First-principles data

When PtNi$_{3}$ in P4/mmm is calculated with r2SCAN meta-GGA, the spontaneous magnetization is 0.64 T and the spin polarization of the density of states at the Fermi level is -74 %. Measurements on Ni0.75Pt0.25 (alloy) find a saturation moment per atom of 0.44 μB.
When Ni$_{3}$Co$_{2}$Ru$_{2}$ in Cmmm is calculated with DFT (PBEsol), the calculated bandgap is 0.0 eV.